Compound, Space group, Functional, Magnetic moment [μB/formula unit]
CuBO3, R-3c, r2SCAN, 0.00